Calculated properties

r2SCAN and r2SCAN+rVV10 gives CsLuCdTe3 [Cmcm] an ε_inf of 6.11, an ε_ion of 5.65, a n of 2.47, a birefringence δ of 0.425, a normal-incidence reflectivity from ε_∞ of 0.180 and an optical polarizability of 32.6 Å³ per formula unit.
r2SCAN and HSE06 predicts that CuZnPtO4 [Imma, No. 74] has an ε_inf of 5.06, an ε_ion of 3.86, a n of 2.25, a birefringence δ of 0.284, a normal-incidence reflectivity from ε_∞ of 0.148 and an optical polarizability of 10.7 Å³ per formula unit.
HSE06 gives BaSrMg2F8 [I-4, No. 82] an ε_inf of 2.02, a n of 1.42, a birefringence δ of 0.007, a normal-incidence reflectivity from ε_∞ of 0.030 and an optical polarizability of 11.1 Å³ per formula unit.
r2SCAN gives aluminum orthotantalate [I4_1md, No. 109] an ε_inf of 4.31, an ε_ion of 25.2, a n of 2.07, a birefringence δ of 0.027, a normal-incidence reflectivity from ε_∞ of 0.122 and an optical polarizability of 7.74 Å³ per formula unit.
r2SCAN+U and HSE06 predicts that GeV2O4F2 [Pnma, No. 62] has an ε_inf of 3.50, an ε_ion of 4.77, a n of 1.87, a birefringence δ of 0.037, a normal-incidence reflectivity from ε_∞ of 0.092 and an optical polarizability of 11.2 Å³ per formula unit.
HSE06 gives Hf3ZrO8 [I-42m] an ε_inf of 4.45, a n of 2.11, a birefringence δ of 0.095, a normal-incidence reflectivity from ε_∞ of 0.127 and an optical polarizability of 17.1 Å³ per formula unit.
r2SCAN and r2SCAN+rVV10 gives Cd4Te3Se [P-43m, No. 215] an ε_inf of 7.32, an ε_ion of 3.13, a n of 2.71, a birefringence δ of 0.000, a normal-incidence reflectivity from ε_∞ of 0.212 and an optical polarizability of 42.7 Å³ per formula unit.
r2SCAN predicts that Na2P2S6 [P2_1/m, No. 11] has an ε_inf of 3.95, an ε_ion of 2.55, a n of 1.99, a birefringence δ of 0.277, a normal-incidence reflectivity from ε_∞ of 0.109 and an optical polarizability of 28.5 Å³ per formula unit.
r2SCAN gives Si7P9H3 [P3] an ε_inf of 6.79, a lowest optical phonon frequency at Γ of 67 1/cm, a maximum phonon frequency ω_max at Γ (with NAC) of 2202 1/cm and a dielectric factor 1/ε∞ − 1/ε0 in the Fröhlich coupling of 0.0141.
HSE06 predicts that CaV4O8 [C2/m, No. 12] has an ε_inf of 4.54, a n of 2.13, a birefringence δ of 0.714, a normal-incidence reflectivity from ε_∞ of 0.131 and an optical polarizability of 21.3 Å³ per formula unit.
r2SCAN and r2SCAN+rVV10 predicts that CaLaAsSe [R3m, No. 160] has an ε_inf of 8.13, an ε_ion of 10.2, a n of 2.85, a birefringence δ of 0.169, a normal-incidence reflectivity from ε_∞ of 0.231 and an optical polarizability of 18.8 Å³ per formula unit.
r2SCAN gives SrZn2O3 [Immm, No. 71] an ε_inf of 4.14, an ε_ion of 17.3, a n of 2.04, a birefringence δ of 0.041, a normal-incidence reflectivity from ε_∞ of 0.116 and an optical polarizability of 9.02 Å³ per formula unit.
r2SCAN and r2SCAN+rVV10 gives Ga2Te2Se [Cc, No. 9] an ε_inf of 8.19, an ε_ion of 3.40, a n of 2.86, a birefringence δ of 0.130, a normal-incidence reflectivity from ε_∞ of 0.232 and an optical polarizability of 24.8 Å³ per formula unit.
HSE06 predicts that tetragonal rubidium hexabromotellurate(IV) [I4/m, No. 87] has an ε_inf of 3.91, a n of 1.98, a birefringence δ of 0.009, a normal-incidence reflectivity from ε_∞ of 0.108 and an optical polarizability of 36.0 Å³ per formula unit.
r2SCAN and HSE06 predicts that ZnMnAl4Se8 [C2, No. 5] has an ε_inf of 5.42, an ε_ion of 2.57, a n of 2.33, a birefringence δ of 0.007, a normal-incidence reflectivity from ε_∞ of 0.159 and an optical polarizability of 49.1 Å³ per formula unit.
HSE06 gives Ti3W2O12 [Pbcn, No. 60] an ε_inf of 4.16, a n of 2.04, a birefringence δ of 0.054, a normal-incidence reflectivity from ε_∞ of 0.117 and an optical polarizability of 34.2 Å³ per formula unit.
HSE06 gives Mn4P6ON12 [I-43m, No. 217] an ε_inf of 4.02, a n of 2.00, a birefringence δ of 0.000, a normal-incidence reflectivity from ε_∞ of 0.112 and an optical polarizability of 32.3 Å³ per formula unit.
HSE06 gives iron(II) pyroborate [P-1, No. 2] an ε_inf of 3.22, a n of 1.80, a birefringence δ of 0.113, a normal-incidence reflectivity from ε_∞ of 0.081 and an optical polarizability of 9.26 Å³ per formula unit.
r2SCAN predicts that kieserite-type MgSeO4·H2O [C2/c, No. 15] has an ε_inf of 2.59, an ε_ion of 3.23, a n of 1.61, a birefringence δ of 0.075, a normal-incidence reflectivity from ε_∞ of 0.054 and an optical polarizability of 7.98 Å³ per formula unit.
r2SCAN+U gives In2TiF6 [P-3m1, No. 164] (remark: has imaginary modes) an ε_inf of 3.70, a n of 1.92, a birefringence δ of 0.098, a normal-incidence reflectivity from ε_∞ of 0.100, an optical polarizability of 16.4 Å³ per formula unit and a highest infrared-active longitudinal optical mode frequency of 626 1/cm.
HSE06 gives Pb2HgCrO6 [P-1, No. 2] an ε_inf of 4.66, a n of 2.16, a birefringence δ of 0.203, a normal-incidence reflectivity from ε_∞ of 0.134 and an optical polarizability of 21.4 Å³ per formula unit.
HSE06 predicts that Sr3La(CN2)2F5 [Cm] has an ε_inf of 2.97, a n of 1.72, a birefringence δ of 0.199, a normal-incidence reflectivity from ε_∞ of 0.070 and an optical polarizability of 20.4 Å³ per formula unit.
HSE06 gives SrGaAlSe4 [P4/nbm, No. 125] an ε_inf of 5.40, a n of 2.32, a birefringence δ of 0.236, a normal-incidence reflectivity from ε_∞ of 0.159 and an optical polarizability of 26.3 Å³ per formula unit.
HSE06 gives Sr6BiAl(BO3)6 [R-3] an ε_inf of 3.08, a n of 1.75, a birefringence δ of 0.044, a normal-incidence reflectivity from ε_∞ of 0.075 and an optical polarizability of 38.6 Å³ per formula unit.
HSE06 predicts that AgGa(SeO4)2 [C2/m, No. 12] has an ε_inf of 3.11, a n of 1.76, a birefringence δ of 0.045, a normal-incidence reflectivity from ε_∞ of 0.076 and an optical polarizability of 15.7 Å³ per formula unit.
HSE06 predicts that Cs2KTiF6 [Immm, No. 71] has an ε_inf of 2.20, a n of 1.48, a birefringence δ of 0.003, a normal-incidence reflectivity from ε_∞ of 0.038 and an optical polarizability of 12.9 Å³ per formula unit.
HSE06 gives potassium tetrachlorogallate [Pnna, No. 52] an ε_inf of 2.52, a n of 1.59, a birefringence δ of 0.016, a normal-incidence reflectivity from ε_∞ of 0.052 and an optical polarizability of 13.4 Å³ per formula unit.
r2SCAN and HSE06 gives Pb2Cu(BO3)2 [P2_1/c, No. 14] an ε_inf of 4.28, an ε_ion of 13.7, a n of 2.07, a birefringence δ of 0.133, a normal-incidence reflectivity from ε_∞ of 0.121 and an optical polarizability of 17.4 Å³ per formula unit.
HSE06 predicts that Sr2ZnIrO6 [I4/m, No. 87] has an ε_inf of 5.58, a n of 2.36, a birefringence δ of 0.017, a normal-incidence reflectivity from ε_∞ of 0.164 and an optical polarizability of 17.8 Å³ per formula unit.
HSE06 predicts that magnesium cobaltite [Fd-3m, No. 227] has an ε_inf of 4.78, a n of 2.19, a birefringence δ of 0.000, a normal-incidence reflectivity from ε_∞ of 0.139 and an optical polarizability of 8.80 Å³ per formula unit.
HSE06 gives LaGaSe2 [Pm] an ε_inf of 11.3, a n of 3.36, a birefringence δ of 0.413, a normal-incidence reflectivity from ε_∞ of 0.294 and an optical polarizability of 18.2 Å³ per formula unit.
r2SCAN predicts that tritin tetraoxide [P4_2/mbc, No. 135] has an ε_inf of 5.15, an ε_ion of 7.82, a n of 2.27, a birefringence δ of 0.033, a normal-incidence reflectivity from ε_∞ of 0.151 and an optical polarizability of 16.2 Å³ per formula unit.